Simulation summary

formula & symmetry & method & result \\
\hline
orthorhombic Ba$_{4}$MgSi$_{2}$N$_{6}$ & Fddd & DFT-r2SCAN & barium phonon band centre 97 1/cm; magnesium phonon band centre 300 1/cm; silicon phonon band centre 494 1/cm; nitrogen phonon band centre 461 1/cm \\
monoclinic TiW intermetallic & P2$_{1}$/m & DFT-r2SCAN & titanium phonon band centre 211 1/cm; tungsten phonon band centre 133 1/cm \\
hexagonal YPt$_{2}$In intermetallic & P6$_{3}$/mmc & DFT-r2SCAN & yttrium phonon band centre 140 1/cm; platinum phonon band centre 90 1/cm; indium phonon band centre 131 1/cm \\
orthorhombic ZrAu$_{3}$ intermetallic & Pmmn & DFT-r2SCAN & zirconium phonon band centre 150 1/cm; gold phonon band centre 89 1/cm \\
rhombohedral palladium platinum fluoride PdPtF$_{6}$ & R$\bar{3}$ & DFT-r2SCAN & palladium phonon band centre 162 1/cm; platinum phonon band centre 195 1/cm; fluorine phonon band centre 331 1/cm \\
monoclinic Al$_{2}$Si$_{2}$O$_{7}$ & C2/c & DFT-r2SCAN & aluminum phonon band centre 451 1/cm; silicon phonon band centre 599 1/cm; oxygen phonon band centre 547 1/cm \\
tetragonal barium cobalt vanadium oxide BaCo$_{2}$V$_{2}$O$_{8}$ & I4$_{1}$/acd & r2SCAN+U & barium phonon band centre 98 1/cm; cobalt phonon band centre 198 1/cm; vanadium phonon band centre 417 1/cm; oxygen phonon band centre 428 1/cm \\
wadeite-type K$_{2}$Si$_{4}$O$_{9}$ & - & DFT-r2SCAN & potassium phonon band centre 126 1/cm; silicon phonon band centre 576 1/cm; oxygen phonon band centre 534 1/cm \\
monoclinic titanium vanadium selenide TiV$_{2}$Se$_{4}$ & C2/m & DFT-r2SCAN & average phonon wavenumber 172 1/cm; equivalent Debye temperature for the first phonon frequency moment 329 K; widest gap in the phonon density of states 0 1/cm; zero-point vibrational energy 31.9 meV per atom; c$_{V}$(298 K) 0.352 J/g·K \\
double perovskite La$_{2}$ZnMnO$_{6}$ & - & r2SCAN+U & lanthanum phonon band centre 129 1/cm; zinc phonon band centre 191 1/cm; manganese phonon band centre 346 1/cm; oxygen phonon band centre 393 1/cm \\
KZnCO3F & P-6c2, no. 188 & DFT-r2SCAN & potassium phonon band centre 138 1/cm; zinc phonon band centre 181 1/cm; carbon phonon band centre 1016 1/cm; oxygen phonon band centre 523 1/cm; fluorine phonon band centre 214 1/cm \\
Fe(SO4)F & C2/c & r2SCAN+U & iron phonon band centre 255 1/cm; sulfur phonon band centre 688 1/cm; oxygen phonon band centre 517 1/cm; fluorine phonon band centre 302 1/cm \\
monoclinic KGeH & P2$_{1}$/m & r2SCAN+rVV10 & potassium phonon band centre 112 1/cm; germanium phonon band centre 134 1/cm; hydrogen phonon band centre 1049 1/cm \\
monoclinic AgAsSeS & Pm & DFT-r2SCAN & average phonon wavenumber 135 1/cm; equivalent Debye temperature for the first phonon frequency moment 259 K; widest gap in the phonon density of states 129 1/cm; zero-point vibrational energy 25.1 meV per atom; c$_{V}$(298 K) 0.323 J/g·K \\
tetragonal K$_{5}$La$_{4}$Si$_{4}$O$_{16}$F & I$\bar{4}$ & DFT-r2SCAN & potassium phonon band centre 152 1/cm; lanthanum phonon band centre 135 1/cm; silicon phonon band centre 588 1/cm; oxygen phonon band centre 440 1/cm; fluorine phonon band centre 207 1/cm \\
Ca2Bi2O2S3 & C2/m & DFT-r2SCAN & calcium phonon band centre 192 1/cm; bismuth phonon band centre 91 1/cm; oxygen phonon band centre 368 1/cm; sulfur phonon band centre 186 1/cm \\
hexagonal lanthanum beryllium chromium sulfide La$_{3}$BeCrS$_{7}$ & P6$_{3}$ & DFT-r2SCAN & lanthanum phonon band centre 105 1/cm; beryllium phonon band centre 457 1/cm; chromium phonon band centre 224 1/cm; sulfur phonon band centre 231 1/cm \\
C5H5BF4KNO & Pbcm & r2SCAN+rVV10 & potassium phonon band centre 139 1/cm; boron phonon band centre 876 1/cm; carbon phonon band centre 866 1/cm; oxygen phonon band centre 338 1/cm; nitrogen phonon band centre 698 1/cm; hydrogen phonon band centre 1666 1/cm \\
monoclinic Zn$_{2}$TeO$_{5}$ & C2/c & DFT-r2SCAN & zinc phonon band centre 169 1/cm; tellurium phonon band centre 255 1/cm; oxygen phonon band centre 457 1/cm \\
monoclinic indium niobium oxide InNbO$_{4}$ & C2/m & DFT-r2SCAN & indium phonon band centre 178 1/cm; niobium phonon band centre 265 1/cm; oxygen phonon band centre 430 1/cm \\
ZrCr2 & Cmcm & DFT-r2SCAN & zirconium phonon band centre 137 1/cm; chromium phonon band centre 190 1/cm \\
tetragonal barium tantalum oxide Ba$_{3}$Ta$_{2}$O$_{7}$ & I4/mmm & DFT-r2SCAN & barium phonon band centre 105 1/cm; tantalum phonon band centre 176 1/cm; oxygen phonon band centre 387 1/cm \\
orthorhombic scandium aluminum oxide Sc$_{3}$AlO$_{6}$ & Cmc2$_{1}$ & DFT-r2SCAN & scandium phonon band centre 278 1/cm; aluminum phonon band centre 483 1/cm; oxygen phonon band centre 456 1/cm \\
C40 NbGe$_{2}$ & - & DFT-r2SCAN & niobium phonon band centre 185 1/cm; germanium phonon band centre 173 1/cm \\